Computed values

1. interface between a-Ca0.7Al0.3O0.84N0.21 and GaN: dielectric-dependent PBE0 (remark: a learned potential made the glass) calculated band-gap energy of the gate insulator 3.838 eV